Task: estimate the HSE06+D3(BJ) result for Nb3MoS8 [#160].
Answer: cell volume (hexagonal axes, 36 atoms) 632.4 Å³

Task: estimate the DFT-r2SCAN result for ordered Al0.25In0.25Ga0.5OF [#38].
Answer: cell volume 288.8 Å³ and number of atoms in the cell 24

Task: estimate the r2SCAN+rVV10 result for In5IBr4 [C2/m].
Answer: unit-cell volume 669.0 Å³, number of formula units Z 2 and volume per atom 33.45 Å³

Task: estimate the DFT-r2SCAN result for Pt8Cu [I4/mmm].
Answer: unit cell volume (18 atoms) 268.4 Å³ and volume per atom 14.91 Å³

Task: estimate the rigid-ion Morse (force field) result for MgZnTi2O6 [C2/c] (remark: doubtful: it relaxed to a cell whose proportions differ from the given one's by over 8%).
Answer: unit-cell volume (40 atoms) 543.7 Å³ and volume per atom 13.59 Å³

Q: What does DFT-PBEsol give for CrAu3 [#221] (remark: not the ground state)?
A: The cell volume is 66.18 Å³, the number of atoms in the cell is 4 and the volume per atom is 16.55 Å³.

Task: estimate the PET-OMat-S (machine-learned potential) result for Mg2Cd2HgTe5 [R3m].
Answer: volume of the unit cell (hexagonal axes, 30 atoms) 1071 Å³

Q: What does DFT-PBEsol give for Nb3MoO8 [#65] (remark: doubtful)?
A: The cell volume is 275.2 Å³, the number of atoms in the cell is 24 and the volume per atom is 11.47 Å³.

Q: What does DFT-r2SCAN give for KBaPt6Ge2 [#107]?
A: The conventional cell volume (20 atoms) is 396.6 Å³.

Task: estimate the PET-OMat-S (machine-learned potential) result for CdCo4O5 [#8].
Answer: unit cell volume (Z = 2) 261.6 Å³ and volume per atom 13.08 Å³

Q: What does DFT-HSE06 give for KGaSiS4 [#82]?
A: The cell volume is 353.0 Å³ and the number of atoms in the cell is 14.

Task: estimate the MACE-MPA-0 (machine-learned potential) result for antifluorite K2PtCl6.
Answer: volume of the conventional unit cell (36 atoms) 1023 Å³ and volume per atom 28.42 Å³

Q: What does SevenNet-0 (machine-learned potential) give for PdNi5 [P-62m]?
A: The cell volume is 69.70 Å³ and the number of atoms in the cell is 6.

Task: estimate the SG4 result for InAl3P2Sb2 [#5].
Answer: cell volume 405.9 Å³ and number of formula units Z 2

Q: What does DFT-r2SCAN give for brannerite-type ZnV2O6?
A: The cell volume is 200.3 Å³, the number of atoms in the cell is 18 and the volume per atom is 11.13 Å³.

Q: What does MACE-MPA-0 (machine-learned potential) give for NaLaPb2O6 [#123]?
A: The volume of the conventional unit cell is 153.3 Å³, the number of formula units Z is 1 and the volume per atom is 15.33 Å³.

Task: estimate the r2SCAN+D3(BJ) result for NbVB [#139].
Answer: unit cell volume 142.4 Å³ and number of atoms in the cell 12

Q: What does DFT-r2SCAN give for Rb6CuSi2O8 [P-1]?
A: The unit cell volume is 323.3 Å³, the number of atoms in the cell is 17 and the volume per atom is 19.02 Å³.

Q: What does DFT-HSE06 give for Pt2Si [I4/mmm]?
A: The unit-cell volume is 91.95 Å³, the number of formula units Z is 2 and the volume per atom is 15.32 Å³.

Q: What does DFT-PBEsol give for CdMgZnO3 [P1]?
A: The unit cell volume is 158.1 Å³ and the number of formula units Z is 2.

Q: What does SevenNet-0 (machine-learned potential) give for GaAl5 [#12]?
A: The unit cell volume (12 atoms) is 200.7 Å³.

Task: estimate the DFT-r2SCAN result for KSr2PuO5 [#71].
Answer: conventional cell volume 316.6 Å³ and number of atoms in the cell 18

Task: estimate the vdW-DF-cx+U result for half-Heusler ScPdSb.
Answer: volume of the conventional unit cell (12 atoms) 251.1 Å³

Q: What does DFT-PBE give for Si2GeO6 [#5]?
A: The unit cell volume (18 atoms) is 245.7 Å³ and the volume per atom is 13.65 Å³.